First-principles data

## rock-salt HgO (Fm-3m)
DFT-r2SCAN results
cell volume V: 114.6 Å³
number of formula units Z: 4
volume per atom: 14.32 Å³

## Al1 La2 O6 Y1 (Cmc21, no. 36)
r2SCAN+rVV10 results
cell volume V (Z = 4): 582.8 Å³

## Se2 Sn1 (Ibam, no. 72)
r2SCAN+rVV10 results
cell volume V (12 atoms): 390.8 Å³

## Al8 Be8 Mo1 N24 Si7 (P1, no. 1)
DFT-r2SCAN results
cell volume V (Z = 1): 440.6 Å³

## ZrHf2Nb2N5 (Imm2)
MACE-MPA-0 (machine-learned potential) results
cell volume V (20 atoms): 231.7 Å³

## CrMn4Co10Si5 (R-3m)
DFT-r2SCAN results
cell volume V (hexagonal axes, Z = 3): 653.4 Å³

## N8 Si3 Zr3 (R3, no. 146)
MACE-MPA-0 (machine-learned potential) results
cell volume V (hexagonal axes, Z = 3): 500.6 Å³
volume per atom: 11.92 Å³

## Mo1 Ti1 (Cmmm, no. 65)
DFT-PBE results
cell volume V: 63.77 Å³
number of formula units Z: 2
volume per atom: 15.94 Å³